Calculated properties

BeCdSSe (P3m1), -2.4% biaxial strain in the (0001) plane by PET-OMat-S (machine-learned potential) → energy relative to the unstrained structure 7.685 meV atom⁻¹, average in-plane stress (σxx + σyy)/2 (tensile > 0) -2.454 GPa
NiAs2O6 (P-31m), under biaxial strain of +1% in the (0001) plane by MACE-MPA-0 (machine-learned potential) → energy relative to the unstrained structure 2.809 meV atom⁻¹, average in-plane stress (σxx + σyy)/2 (tensile > 0) 4.310 GPa
wurtzite InN (P63mc), +2.4% uniaxial strain along [11-20] by PBE+SOC → energy relative to the unstrained structure 4.029 meV atom⁻¹, axial stress under uniaxial loading (tensile positive) 3.423 GPa
ZnMgO2 (P3m1), [0001] axis strained uniaxially by +3% by r²SCAN → energy relative to the unstrained structure 4.349 meV atom⁻¹, axial stress under uniaxial loading (tensile positive) 4.101 GPa
PtS (P42/mmc), [001] axis strained uniaxially by +1.5% by GFN1-xTB (tight binding) (remark: doubtful: it relaxed to a cell whose proportions differ from the given one's by over 8%) → energy relative to the unstrained structure 1.171 meV atom⁻¹, axial stress under uniaxial loading (tensile positive) 1.265 GPa
19H-SiC (P3m1), +1.5% biaxial strain in the (11-20) plane by Tersoff (force field) → energy relative to the unstrained structure 7.600 meV atom⁻¹, average in-plane stress (σxx + σyy)/2 (tensile > 0) 8.099 GPa
cubic Na2S, under biaxial strain of -1% in the (001) plane by LDA → energy relative to the unstrained structure 0.965 meV atom⁻¹, average in-plane stress (σxx + σyy)/2 (tensile > 0) -0.719 GPa
B3 AlAs, (001)-plane biaxial strain: +1.5%, cell clamped out of plane by PBE → energy relative to the unstrained structure 4.798 meV atom⁻¹, average in-plane stress (σxx + σyy)/2 (tensile > 0) 2.153 GPa
A-type La2O3, (0001)-plane biaxial strain: +2.4%, cell clamped out of plane by PET-OMat-S (machine-learned potential) → energy relative to the unstrained structure 17.38 meV atom⁻¹, average in-plane stress (σxx + σyy)/2 (tensile > 0) 6.581 GPa
rutile SnO2 (P42/mnm), under biaxial strain of -1% in the (001) plane by rigid-ion Morse (force field) → energy relative to the unstrained structure 3.070 meV atom⁻¹, average in-plane stress (σxx + σyy)/2 (tensile > 0) -4.186 GPa
LaSF (P4/nmm), under biaxial strain of -1.5% in the (001) plane by LDA → energy relative to the unstrained structure 4.432 meV atom⁻¹, average in-plane stress (σxx + σyy)/2 (tensile > 0) -2.644 GPa
low quartz (SiO2), (0001)-plane biaxial strain: +1%, cell clamped out of plane by non-SCC DFTB (tight binding) → energy relative to the unstrained structure 0.586 meV atom⁻¹, average in-plane stress (σxx + σyy)/2 (tensile > 0) 0.737 GPa